1. Hf4Ge2N3 (space group P63/mmc): r2SCAN meta-GGA magnetic moment per formula unit 0.00 μB